Calculated properties

PBEsol predicts that ordered In0.4Al0.6As (space group No. 119) has a unit-cell volume of 497.1 Å³ and a number of atoms in the cell of 20. r2SCAN predicts that Al6Cu3Mn (space group No. 156) has a unit-cell volume of 146.9 Å³ and a number of formula units Z of 1. PET-MAD-S 1.6 (machine-learned potential) gives Cs2PtF5 (space group P4/mmm) a unit-cell volume of 177.4 Å³ and a number of atoms in the cell of 8. optPBE-vdW gives CoCuSn6 (space group R-3) a unit-cell volume (hexagonal axes, 24 atoms) of 582.2 Å³ and a volume per atom of 24.26 Å³.